First-principles data

DFT-r2SCAN gives a film of largely disordered NiSc on ZrO₂, with 4.5 interfacial O atoms per nm² (remark: a learned potential made the glass; this method failed its lab check) an effective work function (EWF) of 3.473 eV.

DFT-r2SCAN predicts that NbV on amorphous HfO2 (remark: a learned potential made the glass; this method failed a lab check: effective work function on HfO₂) has an effective work function (EWF) of 3.69 eV.

DFT-r2SCAN predicts that a film of crystalline HfZrC₂ on HfSiO₄, with 4.5 interfacial O atoms per nm² (remark: a learned potential made the glass; this method failed its lab check) has an effective work function (EWF) of 3.705 eV.

DFT-r2SCAN predicts that largely disordered Ni3Pb on amorphous ZrO2 with 7 O/nm² between them (remark: a learned potential made the glass; this method failed its lab check) has an effective work function (EWF) of 4.975 eV.